Compound  Symmetry  Theory  Result
Ge3P4  P31c  DFT (r2SCAN)  unit cell volume 617.3 Å³; number of atoms in the cell 28; volume per atom 22.05 Å³
cadmium copper sulfide CdCu₃S₄  #156  PET-MAD-S 1.6 (machine-learned potential)  unit cell volume (Z = 1) 151.9 Å³